DFT results

As measured, MoF5 (C2/m) has a formation enthalpy of -1385 kJ/mol. Within BLYP, monoclinic molybdenum(V) fluoride (#12) (remark: it relaxed far from the starting structure) is found to have an E_form of -2.61 eV atom⁻¹.